DFT results

monoclinic Ca2NiGa2 [#12] / r2SCAN / ε″ (interband, 0.5 eV) 70 / ε″ (interband, 0.75 eV) 41 / ε″ (interband, 1 eV) 28 / ε″ (interband, 1.25 eV) 21 / ε″ (interband, 1.5 eV) 18 / ε″ (interband, 2 eV) 16
orthorhombic Ga4PAsSb2 [#25] / SevenNet-0 (machine-learned potential) / lowest optical phonon frequency at Γ (imaginary shown as negative) 51.96 cm⁻¹
tetragonal YBiO3 [#129], bands: hse06, direction: fastest, kelvin: 300, field: 300, length: 50, alpha: 0.56 / ensemble Monte Carlo (on r2SCAN's valleys corrected by HSE06, with an input set by hand) (remark: with an input chosen by hand, with imaginary phonons left out, still rising where the simulation ends) / maximum electron drift velocity 2.13 10⁷ cm/s
HfSnO4 [Cmmm], N on O's site, site 4i at 0 0.31 0, in the growth that favours it most / r2SCAN with HSE06 band edges (remark: further charges may be stable) / formation energy in the 0 charge state with the Fermi level at the valence band maximum 2.84 eV / formation energy in the -1 charge state with the Fermi level at the valence band maximum 5.19 eV
Cr2Ni9Sb [P4/mmm], 121Sb Mössbauer spectrum / r2SCAN / Sb isomer shift relative to InSb 3.12 mm/s / nuclear quadrupole coupling constant of antimony -1.24 mm/s / electric field gradient (EFG) V_zz at antimony nuclei 2.84 ×10²¹ V/m² / η of the EFG at Sb 0.00
monoclinic CdP4 [#14] / r2SCAN / formation energy per atom -0.1 eV atom⁻¹
HfS2 on GeSe / r2SCAN+rVV10 with HSE06 band edges (remark: unreliable, as it has next to no gap) / CBO (top layer relative to the bottom layer) -1.461 eV
orthorhombic Zn2AlPN4 [#31], Fe(Al) / the study of a defect (r2SCAN, against HSE06's band edges) / defect formation enthalpy at mid-gap E_F under the growth conditions most favourable to the defect 1.24 eV
La6Ga11TaO28 [C2] / r2SCAN / total magnetic moment per atom 0.0 Bohr magnetons per atom
tetragonal Sr3Al2O6 [#139], 600 K / r2SCAN / a-axis lattice thermal conductivity 5.3 W/m-K / lattice thermal conductivity along [010] 5.3 W/m-K / κ_L along c 3.3 W/m-K
tetragonal CsKTe [#129] / r2SCAN+rVV10 shifted to the HSE06 gap / ordinary index n_o at 589 nm (E ⊥ c) 2.08 / real part of the refractive index for E ∥ c at 589 nm 2.14
orthorhombic Sc3GeS2 [#71] / r2SCAN / superconducting transition temperature for μ* = 0.10 0.00 K / superconducting transition temperature for μ* = 0.16 0.00 K